Simulation summary

| Formula | Space group | System | Functional | Result | lab value |
|---|---|---|---|---|---|
| SiTeZr | P4/nmm, no. 129 | - | PET-OMAD-S (machine-learned potential) | lowest optical phonon at the zone centre (negative if imaginary) 83.17 cm⁻¹ | - |
| RhTaW2 | P4/mmm, no. 123 | - | PET-OMat-S (machine-learned potential) | lowest optical phonon at the zone centre (negative if imaginary) 93.51 cm⁻¹ | - |
| AgCoF3 | P-1 | - | r2SCAN+U | density 5.35 g/cm³; energy above competing phases 40 meV/atom | - |
| C2N2Se2Zn | P212121, no. 19 | - | r²SCAN | electronic permittivity by r2SCAN 3.06 | - |
| RbEuGdF6 | P-3 | - | PBE | density 5.46 g/cm³; energy above competing phases 53 meV/atom; cohesive energy 5.11 eV/atom | - |
| Li2O4SrTh | Pmc21, no. 26 | - | HSE06 | theoretical least direct gap 5.51 eV | - |
| MgIn2Te4 | P-42m | - | r2SCAN+rVV10 | theoretical band gap 1.26 eV | - |
| BiInP2S6 | P21, no. 4 | - | HSE06+D3 | volume 23.3 Å³ per atom | - |
| Sm3Er3Tl2 | Im-3m | - | a learned potential, at 300 K with vibrations, on a structure that the potential relaxed and DFT didn't | volume at 300 K with vibrations by a learned potential 27.76 Å³ per atom | - |
| IrKO3 | Pm-3m, no. 221 | - | r²SCAN | volume 11.9 Å³ per atom | - |
| BCl2Zr2 | P-3m1, no. 164 | - | r²SCAN | share of sunlight that a flat surface absorbs 62 %; plasmonic quality −ε1/ε2 at 633 nm 0.00; reflectance at 633 nm 37 %; transmittance of daylight through a film 10 nm thick 71 % | - |
| ClIN2Zr2 | P2/m, no. 10 | - | r2SCAN+rVV10 | theoretical least direct gap 2.20 eV | - |
| AuKSn2 | I-42m, no. 121 | - | r2SCAN+rVV10 | net moment 0.00 μB per atom | - |
| HfPdRuSi2 | I-4m2, no. 119 | - | r²SCAN | elastic constant C33 352.5 GPa; elastic constant C44 77.11 GPa; Drude plasma energy (mean over directions) 4.971 eV; Drude plasma energy (in the basal plane) 4.261 eV; Drude plasma energy (along c) 6.149 eV; resistivity times mean free path, ρλ (mean over directions) 12.93 10⁻¹⁶ Ω m² | - |
| rocksalt FNa | Fm-3m, no. 225 | ε_[110] = -2%, uniaxial | PBE0@PBE | theoretical band gap 9.29 eV | unstrained FNa (Fm-3m): band gap 11.5 eV (approximate value) |
| AlB2N2P | P3m1, no. 156 | biaxial ε∥ = -2%, (0001) plane | PBEsol | elastic Debye temperature 884.6 K | - |